First-principles data

Cu2TlAlSe4 [Aem2] / r2SCAN meta-GGA / cell volume V (32 atoms): 759.3 Å³
Cs2InBr4Cl [I4mm] / HSE06 hybrid DFT / cell volume V (Z = 2): 678.4 Å³ / volume per atom: 42.40 Å³
CaC2 [I4/mmm] / vdW-DF2 / cell volume V (Z = 2): 99.78 Å³
Hf4Fe4Co2Rh2AlIn3 [Fmm2] / HSE06 hybrid DFT / cell volume V (64 atoms): 953.6 Å³
CeAu4Si2 [Cmmm] / r2SCAN meta-GGA / cell volume V: 263.3 Å³ / number of formula units Z: 2 / volume per atom: 18.81 Å³
Ca2MgSi2O7 [P-421m] / r2SCAN meta-GGA / cell volume V (24 atoms): 305.7 Å³ / volume per atom: 12.74 Å³
PtNi2Al3 [P-3m1] / DFT (PBEsol) / cell volume V: 152.0 Å³ / number of atoms in the cell: 12
ZrTaC2 [P4/nmm] / DFT (PBEsol) / cell volume V: 94.08 Å³ / number of atoms in the cell: 8